Computed values

formula & space group & case & theory & volume [Å³/atom] \\
\hline
V$_{2}$Fe & I4/mmm, tetragonal & - & LDA & 11.5 \\
Cs$_{3}$VCl$_{7}$ & P4/mbm, tetragonal & - & r2SCAN+U+rVV10 & 31.2 \\
C$_{4}$Cl$_{3}$CoO$_{4}$Si & R3, rhombohedral & uniaxially strained by -0.75% along [11-20] & r2SCAN+rVV10 & 18.4 \\
ScCuGa & P63/mmc & - & r²SCAN & 16.4 \\